First-principles data

- RbNa3SnO4 (I4_1/a): r2SCAN field gradient Vzz (Rb) -3.97 ×10²¹ V/m², field gradient's asymmetry (Rb) 0.92, quadrupole coupling size (Rb) 12.8 MHz, highest NQR line (Rb) 7.25 MHz, field gradient Vzz (Sn) 3.92 ×10²¹ V/m², field gradient's asymmetry (Sn) 0.67
- LaFe4Si4 (I4/m): r2SCAN field gradient Vzz (La) 11.2 ×10²¹ V/m², field gradient's asymmetry (La) 0.00, quadrupole coupling size (La) 56.0 MHz, highest NQR line (La) 12.0 MHz, field gradient Vzz (Fe) 3.14 ×10²¹ V/m², field gradient's asymmetry (Fe) 0.04
- Rb4Nb2Si8O23 (P-1): r2SCAN field gradient Vzz (Nb) -7.08 ×10²¹ V/m², field gradient's asymmetry (Nb) 0.08, quadrupole coupling size (Nb) 54.8 MHz, highest NQR line (Nb) 9.13 MHz
- AuBr (P42/ncm): r2SCAN+rVV10 field gradient Vzz (Br) -39.9 ×10²¹ V/m², field gradient's asymmetry (Br) 0.68, quadrupole coupling size (Br) 298 MHz, highest NQR line (Br) 160 MHz
- Y4CuGe8 (Pmm2): r2SCAN field gradient Vzz (Cu) 0.78 ×10²¹ V/m², field gradient's asymmetry (Cu) 0.14, quadrupole coupling size (Cu) 4.15 MHz, highest NQR line (Cu) 2.08 MHz
- Pt3Al2 (I4/mmm): r2SCAN field gradient Vzz (Al) 0.66 ×10²¹ V/m², field gradient's asymmetry (Al) 0.00, quadrupole coupling size (Al) 2.35 MHz, highest NQR line (Al) 0.705 MHz
- CrRh2 (I4/mmm): r2SCAN field gradient Vzz (Cr) -1.87 ×10²¹ V/m², field gradient's asymmetry (Cr) 0.08, quadrupole coupling size (Cr) 6.77 MHz, highest NQR line (Cr) 3.39 MHz, field gradient Vzz (Rh) 1.15 ×10²¹ V/m², field gradient's asymmetry (Rh) 0.67
- Rb8As2Te (Immm): r2SCAN+rVV10 field gradient Vzz (As) -4.00 ×10²¹ V/m², field gradient's asymmetry (As) 0.06, quadrupole coupling size (As) 30.0 MHz, highest NQR line (As) 15.0 MHz, field gradient Vzz (Te) 7.04 ×10²¹ V/m², field gradient's asymmetry (Te) 0.26